Simulation summary

With PBE, we obtain for TiTaSiGe (Pmmm) a volume of the unit cell of 127.6 Å³ and a number of formula units Z of 2.
Calculations on Hf2Ni2SiGe (P-4m2) with MACE-MPA-0 (machine-learned potential) yield a volume of the unit cell of 98.17 Å³ and a number of atoms in the cell of 6.
With PBEsol, we obtain for Pt2CuIn (P4/mmm, tetragonal) a volume of the unit cell of 60.72 Å³ and a number of atoms in the cell of 4.
With PBE, we obtain for FeNi3Si2 (P-3m1) a volume of the unit cell of 65.75 Å³, a number of atoms in the cell of 6 and a volume per atom of 10.96 Å³.
With GFN1-xTB (tight binding), we obtain for Ga6PAs5 (Cm, monoclinic) a volume of the unit cell of 570.6 Å³ and a number of atoms in the cell of 24.
With SevenNet-0 (machine-learned potential), we obtain for Cu2GaFeO4 (P-6m2, hexagonal) a volume of the unit cell (Z = 2) of 184.6 Å³.
With PBEsol, we obtain for CoNi2Cu (R3m, rhombohedral) a volume of the unit cell (hexagonal axes, 12 atoms) of 127.1 Å³.
Calculations on Ta3Ti (Cmmm, orthorhombic) with PET-MAD-S 1.6 (machine-learned potential) yield a volume of the unit cell of 143.2 Å³, a number of atoms in the cell of 8 and a volume per atom of 17.91 Å³.
Calculations on ZrSn3S7Se (Pm) with LDA yield a volume of the unit cell (Z = 1) of 262.2 Å³ and a volume per atom of 21.85 Å³.
Calculations on Cu2MgSiS4 (P-3m1, trigonal) with MACE-MPA-0 (machine-learned potential) yield a volume of the unit cell (Z = 1) of 157.3 Å³.
Calculations on ZnCdIn4Se8 (C2, monoclinic) with PW91 yield a volume of the unit cell of 808.3 Å³ and a number of atoms in the cell of 28.
Calculations on Sr2AuSb (Fm-3m) with r2SCAN yield a volume of the unit cell (16 atoms) of 490.9 Å³.
Calculations on Ti2Nb4Ni9 (Cm, monoclinic) with r2SCAN+rVV10 yield a volume of the unit cell of 390.0 Å³ and a number of atoms in the cell of 30.
Calculations on Sr2Mg3Ir2 (C2/m) with r2SCAN yield a volume of the unit cell (14 atoms) of 331.8 Å³.
With LDA, we obtain for HgInSbSe (R3m, rhombohedral) a volume of the unit cell (hexagonal axes) of 368.5 Å³ and a number of formula units Z of 3.
With PET-OMAD-S (machine-learned potential), we obtain for TaNbSb2 (Imm2) a volume of the unit cell (8 atoms) of 165.8 Å³.
Calculations on rock-salt BaSe (Fm-3m) with PET-MAD-S 1.6 (machine-learned potential) yield a volume of the unit cell (8 atoms) of 292.4 Å³.
With PBEsol, we obtain for Bi2O2Se (I4/mmm, tetragonal) a volume of the unit cell (10 atoms) of 182.3 Å³ and a volume per atom of 18.23 Å³.
Calculations on Ba2ZnGe2O7 (P-421m) with r2SCAN yield a volume of the unit cell (Z = 2) of 390.0 Å³.
With LDA, we obtain for SnTe (P3m1, trigonal) a volume of the unit cell of 61.87 Å³ and a number of formula units Z of 1.
With r2SCAN, we obtain for Nb2Ni2In (P4/mbm) a volume of the unit cell of 154.4 Å³ and a number of formula units Z of 2.
Calculations on Pb2MgMoO6 (Fm-3m, cubic) with PBE yield a volume of the unit cell of 516.4 Å³, a number of atoms in the cell of 40 and a volume per atom of 12.91 Å³.
Calculations on pyrochlore TlNbO3 with r2SCAN yield a volume of the unit cell (Z = 16) of 1215 Å³.
Calculations on NaBiSeS (I41md, tetragonal) with SevenNet-l3i5 (machine-learned potential) yield a volume of the unit cell of 409.9 Å³ and a number of atoms in the cell of 16.
With r2SCAN, we obtain for RhCuGe (P4/nmm) a volume of the unit cell (6 atoms) of 80.64 Å³.
Calculations on Ag2AuIn (Imm2, orthorhombic) with r2SCAN yield a volume of the unit cell (16 atoms) of 294.2 Å³.
With r2SCAN+rVV10, we obtain for C6H6ClN (P21/c, monoclinic) a volume of the unit cell of 569.0 Å³ and a number of formula units Z of 4.
With PBEsol, we obtain for SbInTe3 (P21/m, monoclinic) a volume of the unit cell of 316.1 Å³ and a number of atoms in the cell of 10.
With LDA, we obtain for CsCl-type RhAl a volume of the unit cell (Z = 1) of 25.69 Å³ and a volume per atom of 12.84 Å³.
Calculations on L12 Fe3Pt with MEAM (force field) yield a volume of the unit cell of 50.44 Å³ and a number of formula units Z of 1.
Calculations on cubic SrVO3 (Pm-3m, cubic) with PBEsol (remark: doubtful) yield a volume of the unit cell (5 atoms) of 55.93 Å³ and a volume per atom of 11.19 Å³.
Calculations on La7Lu (P-6m2, hexagonal) with r2SCAN+rVV10 yield a volume of the unit cell of 284.3 Å³, a number of formula units Z of 1 and a volume per atom of 35.54 Å³.